Calculated properties

LaLuSe3 (Cmcm) / r²SCAN / electronic part of the relative permittivity (εel): 7.52 / lowest optical phonon frequency: 48 cm^-1 / wavenumber of the highest vibrational mode at the Brillouin zone center with TO–LO splitting: 229 cm^-1 / total width Δω of the hyperbolic spectral ranges: 93 cm^-1 / lowest polar phonon frequency: 60 cm^-1
NaCuO (#139) / r²SCAN / electronic part of the relative permittivity (εel): 4.40
BaGa12O19 (#186) / r²SCAN / electronic part of the relative permittivity (εel): 3.94 / lowest zone-centre optical mode frequency: 45 cm^-1 / wavenumber of the highest vibrational mode at the Brillouin zone center with TO–LO splitting: 753 cm^-1 / average frequency ω_avg of the polar lattice vibrations: 212 cm^-1
Ra3Ga3NbSi2O14 (#150) / r²SCAN / electronic part of the relative permittivity (εel): 3.40 / lowest zone-centre optical mode frequency: 69 cm^-1 / wavenumber of the highest vibrational mode at the Brillouin zone center with TO–LO splitting: 1026 cm^-1 / average frequency ω_avg of the polar lattice vibrations: 141 cm^-1
HoAl3(BO3)4 (#155) / r²SCAN / electronic part of the relative permittivity (εel): 3.08 / lowest zone-centre optical mode frequency: 72 cm^-1 / wavenumber of the highest vibrational mode at the Brillouin zone center with TO–LO splitting: 1468 cm^-1 / average frequency ω_avg of the polar lattice vibrations: 128 cm^-1
ZnSnF6 (#225) / GGA-PBEsol / electronic part of the relative permittivity (εel): 2.23 / lowest zone-centre optical mode frequency: -56 cm^-1 / wavenumber of the highest vibrational mode at the Brillouin zone center with TO–LO splitting: 634 cm^-1
BiPaO4 (#123) / r²SCAN / electronic part of the relative permittivity (εel): 6.42 / lowest zone-centre optical mode frequency: 80 cm^-1 / wavenumber of the highest vibrational mode at the Brillouin zone center with TO–LO splitting: 584 cm^-1
PbHfF6 (Cmme) / r²SCAN / electronic part of the relative permittivity (εel): 2.84 / lowest optical phonon frequency: -29 cm^-1 / wavenumber of the highest vibrational mode at the Brillouin zone center with TO–LO splitting: 568 cm^-1 / largest principal refractive index: 1.69 / largest principal value of Z*(Hf): 5.19 e